| Compound | Space group | Theory | Result |
|---|---|---|---|
| YMnCl6 | C2 | r²SCAN+U+rVV10 | unit cell volume 417.6 Å³; number of atoms in the cell 16 |
| Li2Pt3 | P4332 | r2SCAN meta-GGA | volume of the conventional unit cell 269.4 Å³; number of formula units Z 4; volume per atom 13.47 Å³ |
| CuNiF6 | P21/c | r²SCAN+U | unit cell volume 176.8 Å³; number of atoms in the cell 16 |
| Ir2In5 | C2/c | PET-OMat-S (machine-learned potential) | cell volume (Z = 4) 595.5 Å³ |
| La4Ni6Al23 | C2/m | r2SCAN meta-GGA | unit cell volume (Z = 2) 1131 Å³ |
| La2GaSi | Pmc21 | HSE06 hybrid DFT | volume of the conventional unit cell (8 atoms) 215.1 Å³ |
| MnIr | Pmma | optPBE-vdW | unit cell volume 52.64 Å³; number of formula units Z 2 |
| RuSbAs | Pmn21 | PET-OMat-S (machine-learned potential) | cell volume 116.8 Å³; number of formula units Z 2 |